Simulation summary

the study of adsorption in HSE06+D4 (starting from r2SCAN's structures) gives the (112) surface of Sc2HfC3 (Immm) an oxygen adsorption energy E_ads at the HSE06-D4 level of -2.88 eV.